DFT results

[DFT-r2SCAN] alpha-quartz silica (space group No. 154): specific heat capacity at room temperature = 0.739 kJ/(kg K)
[DFT-r2SCAN] anti-bixbyite magnesium nitride: specific heat capacity at room temperature = 0.930 kJ/(kg K)
[r2SCAN+U] vanadium monoxide (space group No. 59): specific heat capacity at room temperature = 0.595 kJ/(kg K)
[DFT-r2SCAN] Cu4SiP8 (space group I41/a): specific heat capacity at room temperature = 0.532 kJ/(kg K)
[DFT-r2SCAN] CuGe2P3 (space group No. 44): specific heat capacity at room temperature = 0.438 kJ/(kg K)
[r2SCAN+U] Sr3NiPtO6 (space group R-3c): specific heat capacity at room temperature = 0.380 kJ/(kg K)
[DFT-r2SCAN] hexagonal perovskite Ba5Nb4O15: specific heat capacity at room temperature = 0.383 kJ/(kg K)